First-principles data

With r²SCAN, we obtain for MgPdAuIn (space group F-43m, cubic) a 4d-projected electron count per Pd site in the occupied bands of 9.5, a mean energy of the filled palladium 4d states measured from the Fermi level of -3.03 eV, a 5d-projected electron count per Au site in the occupied bands of 9.7, a mean energy of the filled gold 5d states measured from the Fermi level of -5.28 eV, a 5s-projected electron count per In site in the occupied bands of 1.3 and a mean energy of the filled indium 5s states measured from the Fermi level of -6.44 eV.
With r2SCAN+U, we obtain for nickel sulfate (space group Pmn21, orthorhombic) a 3d-projected electron count per Ni site in the occupied bands of 8.2, an occupied Ni 3d band center relative to the valence band maximum of -2.53 eV, a 3p-projected electron count per S site in the occupied bands of 1.2, an occupied S 3p band center relative to the valence band maximum of -6.44 eV, a 2p-projected electron count per O site in the occupied bands of 4.9 and an occupied O 2p band center relative to the valence band maximum of -3.25 eV.
Calculations on Pd2Ge3 (space group Pnma, orthorhombic) with r²SCAN yield a 4d-projected electron count per Pd site in the occupied bands of 9.2, a mean energy of the filled palladium 4d states measured from the Fermi level of -3.97 eV, a 4s-projected electron count per Ge site in the occupied bands of 1.5, a mean energy of the filled germanium 4s states measured from the Fermi level of -8.46 eV, a 4p-projected electron count per Ge site in the occupied bands of 2.5 and a mean energy of the filled germanium 4p states measured from the Fermi level of -3.49 eV.
With r²SCAN, we obtain for Sr3In8Sn3 (space group Immm, orthorhombic) a 5s-projected electron count per In site in the occupied bands of 1.2, a mean energy of the filled indium 5s states measured from the Fermi level of -5.65 eV, a 5p-projected electron count per In site in the occupied bands of 2.2, a mean energy of the filled indium 5p states measured from the Fermi level of -3.04 eV, a 5s-projected electron count per Sn site in the occupied bands of 1.6 and a mean energy of the filled tin 5s states measured from the Fermi level of -6.78 eV.
Calculations on Ta3Te4Se2 (space group C2/m, monoclinic) with r2SCAN+rVV10 yield a 4p-projected electron count per Se site in the occupied bands of 4.3 and a mean energy of the filled selenium 4p states measured from the Fermi level of -3.82 eV.
Calculations on HfNbSn (space group P4/nmm, tetragonal) with r²SCAN yield a 5p-projected electron count per Sn site in the occupied bands of 3.0 and a mean energy of the filled tin 5p states measured from the Fermi level of -3.12 eV.
Calculations on V12NiSn3 (space group Pmmm, orthorhombic) with r²SCAN yield a 5p-projected electron count per Sn site in the occupied bands of 3.3 and a mean energy of the filled tin 5p states measured from the Fermi level of -3.53 eV.
With r2SCAN+rVV10, we obtain for Rb5LiO2Se (space group P4/mmm, tetragonal) a 4p-projected electron count per Rb site in the occupied bands of 6.0, an occupied Rb 4p band center relative to the valence band maximum of -11.09 eV, a 2p-projected electron count per O site in the occupied bands of 5.4, an occupied O 2p band center relative to the valence band maximum of -0.60 eV, a 4p-projected electron count per Se site in the occupied bands of 5.4 and an occupied Se 4p band center relative to the valence band maximum of -1.05 eV.
Calculations on CaCu3O4 (space group Cmmm, orthorhombic) with r2SCAN+U yield a 3d-projected electron count per Cu site in the occupied bands of 9.2, an occupied Cu 3d band center relative to the valence band maximum of -3.98 eV, a 2p-projected electron count per O site in the occupied bands of 5.2 and an occupied O 2p band center relative to the valence band maximum of -3.14 eV.
Calculations on SrAu2Ga3 (space group C2/m, monoclinic) with r²SCAN yield a 5d-projected electron count per Au site in the occupied bands of 9.6, a mean energy of the filled gold 5d states measured from the Fermi level of -5.21 eV, a 4s-projected electron count per Ga site in the occupied bands of 1.4, a mean energy of the filled gallium 4s states measured from the Fermi level of -6.11 eV, a 4p-projected electron count per Ga site in the occupied bands of 2.2 and a mean energy of the filled gallium 4p states measured from the Fermi level of -3.37 eV.
With r2SCAN+U, we obtain for FrPu2Cl6 (space group C2/m) a 6d-projected electron count per Pu site in the occupied bands of 1.2, a 5f-projected electron count per Pu site in the occupied bands of 5.6, an occupied Pu 5f band center relative to the valence band maximum of -1.30 eV, a 3p-projected electron count per Cl site in the occupied bands of 5.4 and an occupied Cl 3p band center relative to the valence band maximum of -5.06 eV.
Calculations on Ir4PdGa5 (space group P4/mmm, tetragonal) with r²SCAN yield a 5d-projected electron count per Ir site in the occupied bands of 8.1, a mean energy of the filled iridium 5d states measured from the Fermi level of -3.37 eV, a 4d-projected electron count per Pd site in the occupied bands of 9.3, a mean energy of the filled palladium 4d states measured from the Fermi level of -3.81 eV, a 4s-projected electron count per Ga site in the occupied bands of 1.0 and a mean energy of the filled gallium 4s states measured from the Fermi level of -8.38 eV.